{"formula": "Hf2TiPt9", "sg": "P-3m1", "xc": "MS-B86bl", "volume per atom [Å³/atom]": 15.5}
{"formula": "alpha-B2O3", "sg": "P3121", "case": "at 300 K", "xc": "r2SCAN", "κ_ph [W/(m·K)]": 8.9, "isotopically pure lattice thermal conductivity [W/(m·K)]": 9.2, "κ_L at 100 nm grain size [W/(m·K)]": 7.3, "lattice thermal diffusivity α_L [mm²/s]": 3.9, "volumetric specific heat at constant volume [MJ/(m³ K)]": 2.25, "heat-capacity-weighted phonon–phonon linewidth in per cent of frequency": 1.1, "lab value": "B2O3 (amorphous): thermal conductivity 0.58 W/(m K) (300 K)"}
{"formula": "B19 MoPt", "xc": "r²SCAN+rVV10, corrected for spin-orbit coupling", "formation enthalpy [eV atom⁻¹]": -0.35}
{"formula": "YSc4Ru5", "sg": "P4/mmm", "xc": "r2SCAN", "unscreened free-carrier plasma energy ħω_p [eV]": 6.80, "smallest principal value of unscreened ħω_p [eV]": 6.04, "position of the lowest plasmon resonance [eV]": 11.16, "solar absorptance at zero transmittance [%]": 39, "visible light transmittance of a 10 nm film [%]": 35, "spectral width of the hyperbolic regime [eV]": 0.00}
{"formula": "Ti3NiSi3", "sg": "C2/m", "xc": "r2SCAN", "formation enthalpy [eV atom⁻¹]": -0.80}
{"formula": "Mn7PdN2", "sg": "P4/mmm, no. 123", "xc": "r2SCAN", "remark": "the magnetic order is undecided", "maximum on-site magnetic moment [Bohr magnetons]": 4.27, "μ_0M [T]": 0.93, "abs(P(E_F)) [%]": 40, "ferromagnetic stabilization energy relative to the lowest competing magnetic order [meV per magnetic atom]": -146}
{"formula": "SrCu3Ge4O12", "sg": "Im-3, no. 204", "xc": "PBEsol", "formation enthalpy [eV atom⁻¹]": -1.53}
{"formula": "antifluorite Mg2Ge", "xc": "r2SCAN", "volume per atom [Å³/atom]": 21.5}